DFT results

Calculations on SbS [P-3m1] with optB88-vdW (remark: doubtful: it includes the strain energy of another functional's geometry) yield a heat of formation of -0.29 eV atom⁻¹.
Calculations on MgNbRhIr intermetallic [F-43m] with r2SCAN meta-GGA yield a Nb 4d orbital occupancy per atom of 4.2, a barycentre of the filled part of the Nb 4d band referenced to the Fermi energy of -3.70 eV, a Rh 4d orbital occupancy per atom of 8.4, a barycentre of the filled part of the Rh 4d band referenced to the Fermi energy of -3.27 eV, an Ir 5d orbital occupancy per atom of 8.1 and a barycentre of the filled part of the Ir 5d band referenced to the Fermi energy of -3.63 eV.
With r2SCAN+rVV10, we obtain for CdZnTe2 [P3m1] (at 300 K) a phonon thermal conductivity in the a direction inside one 100 nm grain of 3.0 W/(m·K), a lattice contribution to the thermal conductivity along b within one grain of size 100 nm of 3.0 W/(m·K) and a lattice thermal conductivity κ_L of an individual 100 nm crystallite along the c axis of 2.4 W/(m·K).
Calculations on SrMnSeO6 [P312] with r2SCAN+U yield an average on-site harmonic force constant for strontium of 106 N/m, an average on-site harmonic force constant for manganese of 515 N/m, an average on-site harmonic force constant for selenium of 641 N/m and an average on-site harmonic force constant for oxygen of 252 N/m.
With r2SCAN with spin–orbit coupling, we obtain for Hf4Fe2Ga5 intermetallic [P2/m] an orbital moment μ_L of Fe for b-axis magnetisation of 0.035 μB.
Calculations on Ti3NiGa2 [P4/mmm] with r2SCAN meta-GGA yield a nearest-neighbour bond length d(Ti–Ni) of 2.62 Å, a smallest gallium–gallium separation d_min of 2.78 Å and a smallest titanium–titanium separation d_min of 2.78 Å.
Calculations on Y5PtAg2 intermetallic [Pbam] with r2SCAN meta-GGA yield a DOS at the Fermi level (SOC included) of 0.92 per eV per atom.
With r2SCAN+rVV10, we obtain for a random alloy of InP0.889As0.111 [F-43m] a mean nearest-neighbor In–P bond distance of 2.55 Å and a mean nearest-neighbor In–As bond distance of 2.61 Å.
Calculations on HfAg intermetallic [P4/nmm] with r2SCAN meta-GGA yield a cell volume per atom of 19.3 Å³/atom.
Calculations on electron carriers in Cs3GeF7 [P4/mbm] with r2SCAN with spin–orbit coupling yield a maximum power factor divided by relaxation time at 300 K of 3.0 ×10¹⁰ W/(m K² s), a maximum power factor divided by relaxation time at 600 K of 8.2 ×10¹⁰ W/(m K² s) and a maximum power factor divided by relaxation time at 900 K of 14 ×10¹⁰ W/(m K² s).
Calculations on strontium calcium titanium oxide (SrCa2Ti2O7) [I4/mmm] with r2SCAN meta-GGA yield a B_0 of 165 GPa.
With HSE06 hybrid DFT, we obtain for a (001)-oriented surface of strontium copper oxide (SrCu2O4) [I4_1/a] (outermost layer half a plane of Cu, subsurface 2 O, from the bulk band edges) a surface ionization potential of 6.23 eV.
With r2SCAN+rVV10, we obtain for C15H17AuBrN5 [P-1] a hole effective mass along a direction 19° from [111] of 1.5 mₑ, a hole effective mass along a direction 8° from [01−1] of 6.8 mₑ and a hole eff. mass (6° from a) of 11 mₑ.
Calculations on Ni5Cr(PO4)6 [R3] with r2SCAN+U yield a calculated volume deformation potential of the minimum direct band gap of -0.31 eV, a d ln M/d ln V of 0.67 and a hydrostatic bulk modulus of 111 GPa.
Calculations on CaLaRh4 [F-43m] with r2SCAN meta-GGA yield a mean Ca Bader volume of 12.5 Å^3, a mean La Bader volume of 19.9 Å^3 and a mean Rh Bader volume of 19.2 Å^3.
Calculations on vanadium molybdenum phosphide (VMoP2) [P-3m1] with GGA-PBEsol yield a lowest optical phonon frequency at Γ (imaginary shown as negative) of 228.0 cm-1, an e-ph resistivity at 300 K (I ∥ ab) of 25.19 μΩ cm, a phonon resistivity ρ_ph parallel to c at T = 300 K of 12.76 μΩ cm, a total EPC strength λ of 0.279 and an electronic mean free path ℓ at 300 K of 7.663 nm.
Calculations on a (110)-oriented surface of L12 triiron aluminide [Pm-3m] (outermost layer half a plane of Fe, subsurface FeAl) with r2SCAN meta-GGA yield a displacement of surface iron atoms away from the middle of the slab of -0.17 Å.
Calculations on Pd2Cu2P [Ccc2] with r2SCAN meta-GGA yield a real part of the dielectric constant at a wavelength of 633 nm of 6.3 and an optical dielectric constant (imaginary part, 633 nm) of 18.
Calculations on a (001)-oriented surface of Ag2CdSiTe4 [I-42m] with r2SCAN+rVV10 yield a depth of the conduction band minimum below the vacuum level in semilocal DFT of 3.99 eV and a surface ionization potential (semilocal DFT) of 4.77 eV.
With r2SCAN meta-GGA, we obtain for Ca8Mg2Ag intermetallic [C2/m] an interband contribution to ε_2 at 3 eV of 2.9 and an interband contribution to ε_2 at 5 eV of 2.9.
With r2SCAN meta-GGA, we obtain for lanthanum iridium antimonide (La5Ir2Sb) [I4/mcm] a magnetization of 0.019 T and a spin polarisation at the Fermi level of -12 %.
Calculations on a dilute solid solution of manganese in platinum telluride (PtTe) [R-3m] with r2SCAN+rVV10 (remark: it replaces Pt; with a chemical potential of -0.08 eV for the replaced atom) yield a ΔH_sol (elemental solute reference) of 0.17 eV.
Calculations on the (12-1) surface of LiZnTiVN4 [Pc] with r2SCAN meta-GGA yield a surface energy γ of 1.09 J/m^2.
Calculations on YBi3O4Cl4 [Pmm2] with r2SCAN+rVV10 yield a hole eff. mass (a direction) of 0.76 mₑ and a hole effective mass along the b axis of 1.4 mₑ.